Calculated properties

Sc2TaVO8 (space group I-4) by PET-OMAD-S+D3(BJ) (machine-learned potential) → volume of the conventional unit cell (Z = 2) 247.7 Å³
orthorhombic H₃InNF₃ (space group #39) by SevenNet-l3i5 (machine-learned potential) → cell volume 376.9 Å³, number of atoms in the cell 32
tetragonal SrW₅Si₃ (space group #99) by r2SCAN → unit cell volume (18 atoms) 314.8 Å³
tetragonal ReBe₄Cd₃Sn₈P₁₆ (space group #82) by r2SCAN → unit cell volume (Z = 2) 1424 Å³
tetragonal Pd₅SnSi (space group #123) by r2SCAN → volume of the conventional unit cell (7 atoms) 109.5 Å³, volume per atom 15.65 Å³
YSAG (yttrium scandium aluminum garnet) by r2SCAN → conventional cell volume 1875 Å³, number of atoms in the cell 160, volume per atom 11.72 Å³
monoclinic In₂Ga₂As₃N (space group #6) by PET-MAD-S 1.6 (machine-learned potential) → unit cell volume (8 atoms) 176.2 Å³, volume per atom 22.02 Å³
hexagonal SiO₂ (silicon dioxide) (space group #169) by r2SCAN → volume of the conventional unit cell (18 atoms) 269.5 Å³
CsSnSb (space group Pnma) by r2SCAN → cell volume (24 atoms) 1132 Å³
triclinic Tl₄Nb₂S₁₁ (space group #2) by r2SCANh → cell volume 911.2 Å³, number of formula units Z 2, volume per atom 26.80 Å³
orthorhombic BaSnN₂ (space group #64) by r2SCAN+rVV10 → volume of the unit cell 619.2 Å³, number of formula units Z 8, volume per atom 19.35 Å³
orthorhombic Sn₂IrO₆ (space group #65) by r2SCAN+rVV10 → unit cell volume (Z = 4) 415.1 Å³, volume per atom 11.53 Å³